Within diffusion Monte Carlo on cohesion (with LDA's fixed nodes, against r²SCAN+rVV10), AlSbO$_3$ in R-3, No. 148 is found to have a correction by diffusion Monte Carlo to the cohesive energy of -0.14 eV per atom. Mg2PN3 in Cmc21 was studied in diffusion Monte Carlo on cohesion (with LDA's fixed nodes, against r²SCAN), where its correction by diffusion Monte Carlo to the cohesive energy equals -0.03 eV per atom.